DFT results

Formula	Symmetry	Functional	Result
ZnTiN2	Pna21	r2SCAN meta-GGA	volume of the unit cell 191.4 Å³; number of atoms in the cell 16
ScRuSn$_2$	Pnnm, #58	r2SCAN meta-GGA	volume of the unit cell 958.6 Å³; number of atoms in the cell 48
monoclinic BaBiO$_3$	C2/m, #12	DFT-LDA	volume of the unit cell (20 atoms) 326.6 Å³
RhPt$_2$Bi$_4$	C2/m, #12	r2SCAN meta-GGA	volume of the unit cell (Z = 2) 339.4 Å³
TiIrBi	F$\bar{4}$3m, #216	PET-OMAD-S (machine-learned potential)	volume of the unit cell (Z = 4) 242.7 Å³
MnTaS4	P2/m	r²SCAN+rVV10	volume of the unit cell (6 atoms) 120.0 Å³
Li3TaO4	C2/m	DFT (PBEsol)	volume of the unit cell (Z = 2) 148.5 Å³
Zr2ZnGa3	R-3m	r²SCAN+SOC	volume of the unit cell (hexagonal axes, Z = 3) 302.6 Å³
Y2NiSnSe6	C2/m	r²SCAN+rVV10	volume of the unit cell (20 atoms) 501.0 Å³
L10 FeNi	P4/mmm	EAM (force field)	volume of the unit cell 22.67 Å³; number of atoms in the cell 2; volume per atom 11.33 Å³
YTaO$_4$	Pmn2$_1$, #31	r2SCAN meta-GGA	volume of the unit cell (Z = 2) 262.8 Å³
Ca$_2$Sn$_3$PbTe$_6$	C2, #5	HSE06 hybrid DFT	volume of the unit cell (Z = 2) 790.2 Å³
Pt$_2$CuAl	P4/mmm, #123	DFT-LDA	volume of the unit cell (4 atoms) 53.23 Å³
Ca$_3$Pt$_2$	R$\bar{3}$, #148	r2SCAN meta-GGA	volume of the unit cell (hexagonal axes, Z = 9) 1125 Å³
PbCdTe2	R-3m	DFT (PBEsol)	volume of the unit cell (hexagonal axes, 12 atoms) 361.3 Å³
B2 MgSc	Pm-3m	MACE-MPA-0 (machine-learned potential)	volume of the unit cell (Z = 1) 46.42 Å³